DFT results

We ran DFT (r2SCAN) on Mn2ZnN [Cmcm] and found that its magnetic moment per formula unit is 0.00 μB.
When Al$_2$Fe$_3$Ce [No. 65] is calculated with DFT (r2SCAN), the magnetic moment is 6.32 μB per formula unit.